Calculated properties

HSE06 gives a Be–Si defect pair (BeGa–SiIn) in CuAu-I ordered In0.5Ga0.5As (an ordered alloy) a pairing energy (energy cost of separating the pair) for Fermi level at the valence band maximum of 0.24 eV, a pairing energy (energy cost of separating the pair) for Fermi level in the middle of the gap of 0.24 eV, a pairing energy (energy cost of separating the pair) for Fermi level at the conduction band minimum of 0.24 eV and a pairing energy (energy cost of separating the pair) for neutral pair from neutral constituents of 0.87 eV.
r²SCAN gives InP3O9 [Cc] (at 600 K) a median phonon mean free path for heat conduction of 4.5 nm, a median group speed of heat-conducting phonon modes of 2.5 km s⁻¹ and a median τ_ph (heat carriers) of 2.0 ps.
r²SCAN predicts that the (110) surface plane of Ru2AlSn [Fm-3m] (Ru2AlSn-terminated, with Ru2AlSn beneath) has an electron work function of 4.65 eV.
r2SCAN+rVV10 predicts that the (11-20) surface plane of ordered Mg0.2Cd0.8Se [R3m] (MgCd4Se5-terminated, with MgCd4Se5 beneath, from the bulk band edges) has a conduction band minimum below the vacuum level of 4.74 eV.
WC gives HfIrSi [Pnma] a density of states within about 0.4 eV of the Fermi energy of 0.510 states/eV per atom.
r2SCAN+U and HSE06 predicts that Ca3FeRhO6 [R-3c] has a static ε_r of 15.8.
r2SCAN+rVV10 and r2SCAN gives CuBe2GaTe4 [I-42m] a largest thickness-shear coupling k² of 0.7 %, a maximum e_31,f of a clamped film of 0.17 C/m² and a maximum harvesting FOM (e_31,f)²/(ε_0ε_r) of 0.3 GPa.
r²SCAN predicts that SrNiAs [P6_3/mmc] has a reflectance (λ = 450 nm) of 26 %, a reflectance (λ = 550 nm) of 45 %, a reflectance (λ = 633 nm) of 43 % and a reflectance (λ = 650 nm) of 45 %.
r²SCAN gives CaCu4P2 [R-3m] (on the lattice of CaCu4As2) a lowest optical-branch frequency at the BZ center (negative for an imaginary mode) of -31.02 cm⁻¹.
r2SCAN+rVV10 predicts that PNO5 [P2_1] has a formation energy of -1.17 eV atom⁻¹.
dielectric-dependent PBE0 predicts that amorphous La0.6Zn0.4O1.3 on GaN (remark: a learned potential made the glass) has a calculated E_g,ins of 4.547 eV.
HSE06+SOC predicts that electrons in the conduction band of SrMoO4 [Cmcm] has a maximum power factor divided by relaxation time at room temperature of 4.9 ×10¹⁰ W/(m K² s), a maximum power factor divided by relaxation time at 600 K of 12 ×10¹⁰ W/(m K² s) and a maximum power factor divided by relaxation time at 900 K of 19 ×10¹⁰ W/(m K² s).
r2SCAN shifted to the HSE06 gap predicts that K3CaPu2O9 [P-3m1] has a RI at 589 nm (polarization ⊥ c) of 2.26 and a RI at 589 nm (along c) of 2.27.
r2SCAN on a learned potential's paths gives diffusion of interstitial Cu in Cu2CoSiS4 [I-42m] (ion charge: 1, path: the easiest) a migration energy barrier of 0.22 eV.
r²SCAN predicts that Ti5VSb2 [P-4m2] has an occupation n_3d per Ti atom of 3.1, a Ti 3d-band center vs. E_F (occupied states) of -1.32 eV, an occupation n_3d per V atom of 4.0, a V 3d-band center vs. E_F (occupied states) of -1.40 eV, an occupation n_5s per Sb atom of 1.5 and a Sb 5s-band center vs. E_F (occupied states) of -10.68 eV.
r²SCAN predicts that Ca3NiIn3Ge2 [P-62m] has a bulk modulus B_0 of 61 GPa.
r²SCAN gives HoOF [R-3m] a DOS effective mass m_d* of the conduction band of 5.2 m_e, an effective DOS N_c (T = 300 K) of 3e+20 per cm³, an energy separation between the two lowest conduction bands of 1.65 eV, an effective mass (holes) of 2.8 m_e, a valence-band density-of-states effective mass of 8.5 m_e and an effective DOS N_v (T = 300 K) of 6.3e+20 per cm³.
HSE06 predicts that a C–N defect pair (C_i–N_i) in 4H-SiC (remark: shallow levels aren't counted) has a highest stable q of 1 e and a most negative stable charge state of -1 e.
r2SCAN+rVV10 gives YBiSe3 [P2_1/m] a DOS effective mass m_d* of the conduction band of 1.8 m_e, an effective DOS N_c (T = 300 K) of 6.1e+19 per cm³, an energy separation between the two lowest conduction bands of 0.09 eV, an effective mass (holes) of 0.66 m_e, a valence-band density-of-states effective mass of 1.4 m_e and an effective DOS N_v (T = 300 K) of 4.4e+19 per cm³.
r2SCAN shifted to the HSE06 gap predicts that CuMg14ZnO16 [Pmmm] has a lowest photon energy with direct absorption coefficient α_dir ≥ 1 μm⁻¹ of 3.07 eV, a calculated blueshift of the absorption onset from the bandgap of 0.01 eV, a lowest photon energy with direct absorption coefficient α_dir ≥ 10 μm⁻¹ of 3.08 eV, an optical absorption coefficient for vertical transitions at a wavelength of 589 nm of 0.00 per μm and an ideal solar cell efficiency η (thickness L = 0.5 μm, direct absorption) of 2.6 %.
HSE06 predicts that Tm-123 (Ba2TmCu3O7) (remark: 4f moments left out) has a largest sphere-integrated Cu moment magnitude of 0.65 μB.
r2SCAN+rVV10 shifted to the HSE06 gap predicts that RbLiZnPo2 [I-4m2] has a RI at 589 nm (polarization ⊥ c) of 3.04 and a RI at 589 nm (along c) of 2.96.
r2SCAN+rVV10 gives cubic FeSi (110) with a cubic Laves phase YRh2 (110) overlayer a shortest distance across the interface of 2.26 Å and a dipole potential step across the interface of -1.10 eV.
r²SCAN predicts that AgGeO(AsO4) [C2/c] has an occupation n_4s per As atom of 0.6, a centre of gravity of the occupied As 4s states with respect to the top of the valence band of -10.59 eV, an occupation n_4p per As atom of 1.2, a centre of gravity of the occupied As 4p states with respect to the top of the valence band of -6.65 eV, an occupation n_2p per O atom of 5.0 and a centre of gravity of the occupied O 2p states with respect to the top of the valence band of -4.24 eV.